r2SCAN run on Ba3Lu2Zn5O11 [F-43m] finished: n(Zn 3d) per atom summed over filled states = 9.9, occupied Zn 3d band center relative to the valence band maximum = -4.76 eV, n(O 2p) per atom summed over filled states = 5.3, occupied O 2p band center relative to the valence band maximum = -2.27 eV